PET-OMAD-S (machine-learned potential) run on Ru2PtAg [Pmmm] finished: unit cell volume (Z = 1) = 58.05 Å³
r²SCAN+rVV10 run on ordered Zr0.5Ti0.5NCl [Pmm2, #25] finished: conventional cell volume = 108.5 Å³, number of atoms in the cell = 6, volume per atom = 18.08 Å³